{"formula": "ordered BeZnTe₀.₅S₁.₅", "sg": "Cm, No. 8", "xc": "HSE", "cell volume [Å³]": 302.1, "number of atoms in the cell": 16}
{"formula": "Zn₄Hg₅S₃Te₆", "sg": "P1, No. 1", "xc": "GGA-PBE", "cell volume V (18 atoms) [Å³]": 539.1}
{"formula": "GaAlAs₂", "sg": "P6₃mc, No. 186", "xc": "rev-vdW-DF2", "cell volume [Å³]": 179.7, "number of formula units Z": 2}
{"formula": "CsCl-type RuSi", "sg": "Pm-3m", "xc": "LDA", "unit-cell volume [Å³]": 24.33, "number of atoms in the cell": 2}